Calculated properties

With r²SCAN, we obtain for Sc6Ir2Ga (space group Immm) an avg. Bader charge (Sc) of 1.27 e, an avg. Bader charge (Ir) of -2.70 e and an avg. Bader charge (Ga) of -2.22 e.
With r2SCAN+rVV10, we obtain for C<sub>12</sub>H<sub>12</sub>CdCl<sub>2</sub>N<sub>2</sub> (space group C2/c, No. 15) a ΔH<sub>f</sub> of -0.19 eV atom⁻¹.
Calculations on NbCo<sub>2</sub>Ir (space group Fm-3m, No. 225) (lattice parameters set to NbCo<sub>2</sub>Al values) with TM yield a total magnetic moment per atom of 0.80 μB per atom.
Calculations on Ti<sub>3</sub>SiC<sub>2</sub>(0001)/4H-SiC(0001) contact with B replacing Si at the interface (at a coverage of 0.76 × 10¹⁴ atoms cm⁻²) with r²SCAN (remark: the reference site may not be converged; an idealized interface; this method failed its lab check on Si and Ge) yield a dopant segregation energy, 4H-SiC bulk to interface of -0.91 eV and an E(solute at interface) − E(solute in bulk Ti<sub>3</sub>SiC<sub>2</sub>) of -0.99 eV.
Calculations on Ca<sub>3</sub>Rh<sub>2</sub>Ag (space group P4/mmm, No. 123) with r²SCAN yield an elastic modulus c<sub>11</sub> of 94.8 GPa, an elastic modulus c<sub>12</sub> of 39.0 GPa, an elastic modulus c<sub>13</sub> of 46.1 GPa, an elastic modulus c<sub>33</sub> of 80.9 GPa, an elastic modulus c<sub>44</sub> of 31.9 GPa and an elastic modulus c<sub>66</sub> of 25.1 GPa.
Calculations on V7Co (space group I4/mmm) with r²SCAN yield a shear modulus of 61.3 GPa, an E of 164 GPa, a Poisson's ratio σ of 0.33, a mass per unit volume of 6.76 g/cc and a universal elastic anisotropy index of 0.54.
With r²SCAN, we obtain for Fe<sub>6</sub>CoGe (space group P4/mmm, No. 123) a total magnetic moment per atom of 2.22 μB per atom.
With r2SCAN+rVV10, we obtain for Y3P2Te (space group P63/mmc) a closest Y–P contact distance of 2.76 Å and a closest Y–Te contact distance of 3.14 Å.